BiIn2GaS6 in P21/m, Ga vacancy, in the growth that favours it most; r²SCAN+rVV10 with HSE06 band edges (remark: further charges may be stable); formation energy with the Fermi level at midgap 2.14 eV
Zn₂Te₃O₈ in C2/c, no. 15, Te_Zn, Δμ at the growth limit of lowest defect ΔHf; r²SCAN with HSE06 band edges (remark: further charges may be stable); formation energy with the Fermi level at midgap 1.69 eV
ScSiSe₃ in R3̄, no. 148, v_Se, Δμ at the growth limit of lowest defect ΔHf; r²SCAN+rVV10 with HSE06 band edges; formation energy with the Fermi level at midgap 2.40 eV
Tm3B5O12 in Pmna, Cl on O's site, site 4h at 0 0.24 0.93, in the growth that favours it most; r²SCAN with HSE06 band edges; formation energy with the Fermi level at midgap 2.41 eV
Ga₃CuAs₂Te₂ in P4̄m2, no. 115, F_Te, Δμ at the growth limit of lowest defect ΔHf; r²SCAN+rVV10 with HSE06 band edges (remark: further charges may be stable); formation energy with the Fermi level at midgap 2.09 eV
Nb₂PS₁₀ in P2₁2₁2, no. 18, N_S, Wyckoff 4c, x = 0.06, y = 0.62, z = 0.4, in the chemical potential limit that most favors the defect; r²SCAN+rVV10 with HSE06 band edges; formation energy with the Fermi level at midgap 1.78 eV
WAlO₄ in C2/m, no. 12, C_O, Wyckoff position 4i (0.39, 0, 0.22), at the chemical potential limit that most favours the defect; r²SCAN with HSE06 band edges (remark: further charges may be stable); formation energy with the Fermi level at midgap 3.15 eV
PbFCl-type yttrium sulfofluoride, Eu_Y, Δμ at the growth limit of lowest defect ΔHf; r²SCAN with HSE06 band edges; formation energy with the Fermi level at midgap 0.36 eV
TaBi₃O₇ in P1̄, no. 2, Biᵢ, Δμ at the growth limit of lowest defect ΔHf; r²SCAN with HSE06 band edges (remark: further charges may be stable); formation energy with the Fermi level at midgap 2.30 eV
Hf(HPO₄)₂·H₂O in P2₁/c, no. 14, Cl_O, 4e site, x = 0.27, y = 0.72, z = 0.77, in the growth limit that most favours the defect; r²SCAN+rVV10 with HSE06 band edges; formation energy with the Fermi level at midgap 1.72 eV
Zn₄CdTe₄S in Imm2, no. 44, F_Te, 4d position, fractional coordinates 0, 0.3, 0.3, optimal growth conditions for forming this defect; r²SCAN+rVV10 with HSE06 band edges; formation energy with the Fermi level at midgap 1.65 eV
low cordierite Al<sub>4</sub>Mg<sub>2</sub>Si<sub>5</sub>O<sub>18</sub>, magnesium-site samarium, in the growth regime where the defect forms most readily; r²SCAN with HSE06 band edges; formation energy with the Fermi level at midgap 0.72 eV
half-Heusler AlLiGe, N_Ge, Δμ at the growth limit of lowest defect ΔHf; r²SCAN with HSE06 band edges; formation energy with the Fermi level at midgap 3.64 eV
β-pearl ash in C2/c, no. 15, v_O, at (0.17, 0.4, 0.69), Wyckoff 8f, defect E_form minimized over allowed chemical potentials; r²SCAN with HSE06 band edges (remark: further charges may be stable); formation energy with the Fermi level at midgap 1.06 eV
GaPSeS₃ in P1, no. 1, N_Se, Δμ at the growth limit of lowest defect ΔHf; r²SCAN with HSE06 band edges (remark: further charges may be stable); formation energy with the Fermi level at midgap 1.84 eV
NaCsTe in P4/nmm, no. 129, Naᵢ, Δμ at the growth limit of lowest defect ΔHf; r²SCAN+rVV10 with HSE06 band edges; formation energy with the Fermi level at midgap 0.19 eV